First-principles data

At the HSE06 level, free carriers (electrons) in CsNdO$_2$ (space group #194) shows a Seebeck coefficient α for a doping density of 1e+18/cm³ at 600 K of -608 μV/K, a Seebeck coefficient α for a doping density of 1e+19/cm³ at 600 K of -411 μV/K, a Seebeck coefficient α for a doping density of 1e+20/cm³ at 600 K of -220 μV/K and a Seebeck coefficient α for a doping density of 1e+21/cm³ at 600 K of -69 μV/K.